Computed values

1. Mg2IrSn2 (I41/amd): r2SCAN red-green coordinate a* minus yellow-blue coordinate b* -1